DFT (PBEsol) gives Li₂₄NiZn₇P₄ [P3m1, No. 156] a total magnetic moment of 0.00 μB per formula unit. r2SCAN+rVV10 gives BaGa₂SiS₆ [P1, No. 1] a total spin moment of 0.00 μB/formula unit. r2SCAN+rVV10 predicts that KMnNpTe₃ [P2₁/m, No. 11] has a total spin moment of 0.00 μB per formula unit. DFT (r2SCAN) predicts that Ca₂CrGaO₅ [Ima2, No. 46] has a total spin moment per formula unit of 0.00 μB. DFT (PBE) predicts that Cs₂KCuF₆ [Fm3̄m, No. 225] has a magnetic moment of 0.00 μB/formula unit. DFT (r2SCAN) gives YMg₁₆Al₁₂ [I4̄3m, No. 217] a net moment of 0.00 μB/formula unit. DFT (r2SCAN) gives Cr₃Co [Pm3̄n, No. 223] a net magnetic moment of 0.07 μB/formula unit. hybrid DFT (HSE06) gives MnAl₂Te₄ [I4̄2m, No. 121] a total spin moment per formula unit of 0.00 μB.